Computed values

magnesium pyrovanadate (Mg$_{2}$V$_{2}$O$_{7}$) in C2/m, no. 12 | GGA-PBEsol | unit-cell volume: 264.6 Å³ | number of atoms in the cell: 22 | volume per atom: 12.03 Å³
Ga$_{5}$P$_{2}$As$_{2}$Sb in Imm2, no. 44 | GFN1-xTB (tight binding) | conventional cell volume (20 atoms): 485.2 Å³
thallium monochloride (TlCl) in Pm$\bar{3}$m, no. 221 | r²SCAN | unit-cell volume (2 atoms): 56.23 Å³ | volume per atom: 28.12 Å³
PtNi3SiGe3 in Pm | PET-OMat-S (machine-learned potential) | unit cell volume: 113.2 Å³ | number of formula units Z: 1 | volume per atom: 14.15 Å³